Computed values

| compound | symmetry | case | functional | result |
|---|---|---|---|---|
| Ba2TeSe2 | I4/mmm | holes | HSE06+SOC | maximum power factor per unit relaxation time (PF/τ) at 300 K 23 ×10¹⁰ W/(m K² s); maximum power factor per unit relaxation time (PF/τ) at 600 K 44 ×10¹⁰ W/(m K² s); maximum power factor per unit relaxation time (PF/τ) at 900 K 56 ×10¹⁰ W/(m K² s) |
| zinc beryllium sulfide ZnBe2S3 | I-4m2, No. 119 | - | r2SCAN+rVV10 | mean atomic volume 15.9 Å3/atom |